DFT results

crystal; symmetry; method; result
Ba2CdSe3; Pnma; r²SCAN; "unit cell volume 761.3 Å³; number of atoms in the cell 24"
Ta4CrMo; Amm2; TM; "unit cell volume (12 atoms) 196.8 Å³; volume per atom 16.40 Å³"